* YSr3Te4 in Cmmm: r2SCAN+rVV10 resistivity times mean free path along worst axis 40.7 ×10⁻¹⁶ Ω m²
* AgCuY4 in P4/mmm: DFT (r2SCAN) resistivity times mean free path along worst axis 49.5 ×10⁻¹⁶ Ω m²